Computed values

* α-CsCl (Pm-3m), at 6 GPa: DFT-PBEsol bulk modulus 47 GPa [expt.: CsCl (CsCl structure, Pm-3m) at ambient pressure: bulk modulus 18 GPa (298 K, adiabatic)]
* Co2F7 (P1): r²SCANh volume 12 Å³/atom
* MnAlSi (P4mm): DFT-PBE largest atomic moment 0.12 μB, magnetisation 0.01 T, size of the spin polarisation at Fermi level 67 %, lead of parallel spins over the best other order 1 meV per magnetic atom
* half-Heusler LiMgAs: DFT-HSE06 calculated band gap 2.1 eV
* K2Cd2SnAs (P4mm): DFT-r2SCAN phonon-limited resistivity at 300 K along the best direction 21.27 μΩ cm, ratio of the highest to the lowest resistivity by direction 44.52, phonon-limited resistivity at 77 K by Ziman's formula in r2SCAN 6.98 μΩ cm, rise of the phonon-limited resistivity with temperature at 300 K in r2SCAN 0.34 % per K, Drude lifetime of the electrons at 300 K in r2SCAN 14.1 fs, plasma energy in r2SCAN 3.32 eV
* SrZnAsH (P3m1): a calculation of effective masses (r²SCAN on HSE06's structure, without spin-orbit coupling) electron mass in the lightest direction 0.13 mₑ, electron mass in the heaviest direction 0.88 mₑ, density-of-states mass of the electrons 0.26 mₑ, electrons' distance to the next band at their edge 1.52 eV, electrons' least distance to the next band, among the states near their edge 1.43 eV, mean hole mass 0.52 mₑ
* ZrTiF6 (Fm-3m): r²SCAN+U magnetic moment 0.0 μB/atom
* Ca2NbN3 (Cmc21): r²SCAN+rVV10 density 4.22 g/cm³, energy above competing phases 49 meV/atom, cohesive energy 5.68 eV/atom
* CaMnTc2O6 (Pmn21): r²SCAN+U magnetic moment 0.0 μB/atom
* Tl3PS4 (C2/m): r²SCAN+rVV10 density 6.21 g/cm³, energy above competing phases 14 meV/atom, cohesive energy 3.36 eV/atom [expt.: Tl3PS4 (K3PS4 type, Pnma): density 6.04 g/cm³ (X-ray density, X-ray diffraction)]
* Hf3GeO8 (P2/c): DFT-r2SCAN magnetic moment 0.0 μB/atom
* BaIn4 (I4/mmm): r²SCAN+rVV10, from the optical spectrum plasma energy of the free electrons 4.05 eV